Calculated properties

| Compound | Symmetry | Case | Theory | Remark | Surface formation energy [J m-2] |
|---|---|---|---|---|---|
| AgS$_2$(001) surface | Pa$\bar{3}$, no. 205 | 9.2 Å film | HSE06 | doubtful: it includes the strain energy of another functional's geometry | 0.22 |
| Sn$_2$InCuIr$_2$Ta$_2$Hf(051) surface | Imm2, no. 44 | - | r2SCAN | may be polar | 2.04 |
| SnGe$_2$O$_6$(310) surface | Pbcn, no. 60 | - | r2SCAN | - | 1.45 |
| LiNi4O5 | C2/m | (201) surface | r2SCAN | - | 1.16 |
| GaFe$_7$Ba$_8$Si$_4$O$_{28}$(010) surface | P1, no. 1 | - | r2SCAN+U | - | 0.80 |
| GeNb4Te8 | Imm2 | (110) surface | r2SCAN | - | 0.30 |
| SnNbTi$_2$(010) surface | Cmcm, no. 63 | - | r2SCAN | - | 1.74 |
| ZnCuSc(111) surface | Amm2, no. 38 | - | r2SCAN | - | 1.61 |
| Al$_3$RuTa$_2$(10$\bar{1}$0) surface | P6$_3$/mmc, no. 194 | 4.4 Å film | HSEsol+SOC | doubtful: it includes the strain energy of another functional's geometry | 2.24 |
| Sc$_2$O(101) surface | I4$_1$/amd, no. 141 | 11.9 Å film | HSE12s | doubtful: it includes the strain energy of another functional's geometry | 1.73 |
| NbInBr$_6$(11$\bar{2}$2) surface | P312, no. 149 | - | r2SCAN+rVV10 | - | 0.17 |
| ordered Zr$_{0.75}$Ti$_{0.25}$O$_2$(100) surface | I$\bar{4}$2m, no. 121 | - | r2SCAN+rVV10 | - | 1.76 |
| CuRhTa(103) surface | Imm2, no. 44 | - | r2SCAN | - | 2.56 |
| La4SnSe3 | I4/mmm | (100) surface, 12.3 Å film | HISS | doubtful: it includes the strain energy of another functional's geometry | 0.52 |
| Y4CuTe3 | Cmmm | (201) surface | r2SCAN | - | 0.53 |
| GaCu$_2$Te$_3$(22$\bar{1}$) surface | Cc, no. 9 | - | r2SCAN+rVV10 | - | 0.58 |
| Dy$_2$C$_3$N$_6$(100) surface | C2/m, no. 12 | - | r2SCAN+rVV10 | - | 0.65 |
| kesterite-type copper zinc tin sulfide(123) surface | - | - | r2SCAN | may be polar | 0.55 |
| Ga$_{16}$Sr$_7$PoTe$_{16}$Se$_{16}$(10$\bar{1}$) surface | P2, no. 3 | - | r2SCAN | - | 0.23 |
| Ni$_2$TcNb$_5$B$_6$(312) surface | Cm, no. 8 | no spin | r2SCAN | - | 3.13 |
| CuMo(110) surface | P4/mmm, no. 123 | 9.0 Å film | LDA | - | 2.91 |
| gallium vanadate(10$\bar{1}$0) surface | P3$_1$21, no. 152 | - | r2SCAN | perhaps lowered by a distortion | 0.84 |
| Be2GeSiN4 | Pc | (110) surface | r2SCAN | may be polar | 2.31 |
| C54 titanium digermanide(001) surface | Fddd, no. 70 | 8.7 Å film | PBEsol | - | 1.77 |